Simulation summary

silver chromium diselenide in No. 164
functional: r²SCAN + spin-orbit coupling
orbital moments (spins along c, Ag): 0.002 μB
orbital moments (spins along a, Ag): 0.001 μB

BaMg3Pt2 in C2/m
functional: DFT (r2SCAN)
states at the Fermi level per eV per atom of its element (Ba 5d): 0.58
states at the Fermi level per eV per atom of its element (Pt 5d): 0.14

Au7Zn in No. 225
functional: DFT (r2SCAN)
bulk modulus: 149 GPa

Sc2S in No. 186
functional: DFT (PBEsol)
volume: 20.0 Å³/atom

thallium indium diselenide in No. 140, constrained to the TlInTe2 lattice
functional: HSE06@PBE
computed band gap: 1.56 eV
experimental value: unstrained TlInSe2 (TlSe type, I4/mcm): smallest direct gap = 1.36 eV (single crystal, forbidden direct transition fit, optical absorption)

CaPtZnAl2 in No. 107
functional: r²SCAN+D3(BJ)-ATM
computed band gap: 0.00 eV

Rb2KMg2Cl7 in No. 139
functional: r²SCAN+rVV10
quadrupole coupling size (K): 0.244 MHz
highest NQR line (K): 0.122 MHz
field gradient Vzz (Mg): -0.28 ×10²¹ V/m²
field gradient's asymmetry (Mg): 0.00
quadrupole coupling size (Mg): 1.36 MHz
highest NQR line (Mg): 0.407 MHz

tetragonal perovskite potassium manganese fluoride in No. 140, [001] axis strained uniaxially by +1.5%
functional: hybrid DFT (HSE06)
remark: not the ground state
magnetic moment: 1.00 μB/atom

Ni5Cu6Zn in No. 65
functional: DFT (r2SCAN)
permittivity at 633 nm (ε1): -9.7
permittivity at 633 nm (ε2): 18

LiLaCl4 in No. 88
functional: r²SCAN+rVV10
energy above hull: 23 meV/atom
cohesive energy: 4.45 eV/atom
density: 3.27 g/cm³

KMgF3(100) (Pm-3m) on BaSnO3(100) (Pm-3m), lattice match 4
functional: r²SCAN+rVV10
work of separation: 0.970 J/m²
shortest distance across: 2.05 Å
interface dipole: -0.0522 eV

Si3GeSn2 in P3m1, neutral Si vacancy (site 6 of 6), 36-atom cell
functional: DFT-LDA
remark: doubtful: a label or description may not fit the structure that was computed
density of states within about 0.4 eV of the Fermi level: 0.228 states/eV per atom

LiBaB9O15 in No. 161
functional: DFT (r2SCAN)
hole mass (in the ab plane): 31 m_e
hole mass (along c): 16 m_e

Ga2Al4O9 in P-3c1, holes
functional: r²SCAN + spin-orbit coupling
Seebeck coefficient at 300 K (doping 1e+18 per cm³): 732 μV/K
Seebeck coefficient at 300 K (doping 1e+19 per cm³): 534 μV/K
Seebeck coefficient at 300 K (doping 1e+20 per cm³): 337 μV/K
Seebeck coefficient at 300 K (doping 1e+21 per cm³): 154 μV/K

CSi5 in No. 21, (010) biaxial strain, ε = +3%
functional: GFN1-xTB (tight binding)
energy relative to the unstrained cell: 15.80 meV/atom
mean in-plane stress, positive in tension: 4.603 GPa

NiSi2(111) (Fm-3m) on BeO(11-20) (P63mc)
functional: r²SCAN+rVV10
remark: this method failed a lab check: work of separation
work of separation: 0.442 J/m²